Simulation summary

Pd3Pt2Cu3 (Immm) by DFT-r2SCAN → states at Fermi level with spin-orbit coupling 0.65 per eV per atom
Ba2IrPtIn4 (Amm2) by DFT-r2SCAN → states at Fermi level with spin-orbit coupling 0.41 per eV per atom
PdAu2Zn3 (P4/mmm) by DFT-r2SCAN → states at Fermi level with spin-orbit coupling 0.28 per eV per atom
ordered Hf0.5Zr0.5Sb0.5As0.5 (P-6m2) by DFT-r2SCAN → states at Fermi level with spin-orbit coupling 0.26 per eV per atom
Ca2Ir3ZnAl4 (P-4m2) by DFT-r2SCAN → states at Fermi level with spin-orbit coupling 0.47 per eV per atom, cohesive energy with spin-orbit coupling 4.59 eV/atom
MnPt7Ge2 (I4/mmm) by DFT-r2SCAN → states at Fermi level with spin-orbit coupling 0.44 per eV per atom
SrAg5Sn2 (Immm) by DFT-r2SCAN → states at Fermi level with spin-orbit coupling 0.38 per eV per atom
Y2AuIn (Fm-3m) by DFT-r2SCAN → states at Fermi level with spin-orbit coupling 0.51 per eV per atom
CaAu5Zn2 (Immm) by DFT-r2SCAN → states at Fermi level with spin-orbit coupling 0.35 per eV per atom
Mg8AuZn2 (Immm) by DFT-r2SCAN → states at Fermi level with spin-orbit coupling 0.27 per eV per atom
Y2Pt3Zn (Fmmm) by DFT-r2SCAN → states at Fermi level with spin-orbit coupling 0.68 per eV per atom, cohesive energy with spin-orbit coupling 5.19 eV/atom
Ca2Ir5SnSi2 (P4/mbm) by DFT-r2SCAN → states at Fermi level with spin-orbit coupling 0.23 per eV per atom
CaPt5Si2 (Immm) by DFT-r2SCAN → states at Fermi level with spin-orbit coupling 0.32 per eV per atom, cohesive energy with spin-orbit coupling 5.50 eV/atom
SnIrTe4 (C2/m) by r²SCAN+rVV10 → states at Fermi level with spin-orbit coupling 0.36 per eV per atom
Ca2Ni2Sn3 (C2/m) by DFT-r2SCAN → states at Fermi level with spin-orbit coupling 0.46 per eV per atom
Pd5Pt5In2 (C2/m) by DFT-r2SCAN → states at Fermi level with spin-orbit coupling 0.82 per eV per atom
LaIrPF (P4/nmm) by DFT-r2SCAN → states at Fermi level with spin-orbit coupling 0.08 per eV per atom, cohesive energy with spin-orbit coupling 5.91 eV/atom
La2IrPdP2 (P-6m2) by DFT-r2SCAN → states at Fermi level with spin-orbit coupling 0.38 per eV per atom
Zr5Mn4Ir (P4/mmm) by DFT-r2SCAN → states at Fermi level with spin-orbit coupling 0.84 per eV per atom, cohesive energy with spin-orbit coupling 4.91 eV/atom
ErZnSn2 (P4/nmm) by DFT-r2SCAN → states at Fermi level with spin-orbit coupling 0.39 per eV per atom
PtAg5 (Cmmm) by DFT-r2SCAN → states at Fermi level with spin-orbit coupling 0.25 per eV per atom
Ca2ZrTaN4 (P2/m) by DFT-r2SCAN → states at Fermi level with spin-orbit coupling 0.20 per eV per atom, cohesive energy with spin-orbit coupling 6.16 eV/atom
Sc2HfZn (P4/mmm) by DFT-r2SCAN → states at Fermi level with spin-orbit coupling 0.85 per eV per atom, cohesive energy with spin-orbit coupling 4.05 eV/atom
Y4InSnC2 (P-6m2) by DFT-r2SCAN → states at Fermi level with spin-orbit coupling 0.29 per eV per atom